First-principles data

RbK2VO4 (space group Pnma), interstitial H by the study of a defect (r²SCAN, against HSE06's band edges) → E_form (mid-gap Fermi level, growth conditions favoring the defect) 0.85 eV
Lu2Sn2O7 (space group Fd-3m), Ga on Sn's site by the study of a defect (r²SCAN, against HSE06's band edges, with one trapped carrier's self-interaction removed) → E_form (mid-gap Fermi level, growth conditions favoring the defect) 0.47 eV
hexagonal Ca3SbBO3 (space group No. 194), Cl(i) by the study of a defect (r²SCAN, against HSE06's band edges, with one trapped carrier's self-interaction removed) → E_form (mid-gap Fermi level, growth conditions favoring the defect) 2.07 eV, midgap interstitial formation energy E_form relative to the elemental phase -0.92 eV
orthorhombic Ba4Ti3O10 (space group No. 42), Se(i) by the study of a defect (r²SCAN, against HSE06's band edges) → E_form (mid-gap Fermi level, growth conditions favoring the defect) 4.33 eV